Within r2SCAN with spin-orbit coupling in second variation, CoCr3Te6 (P-31m) is found to have an orbital magnetic moment of the most magnetic atom (r2SCAN) of 0.002 Bohr magnetons.
Mn2GaBi (P4/nmm) was studied in r2SCAN with spin-orbit coupling in second variation, where its orbital magnetic moment of the most magnetic atom (r2SCAN) equals 0.022 Bohr magnetons.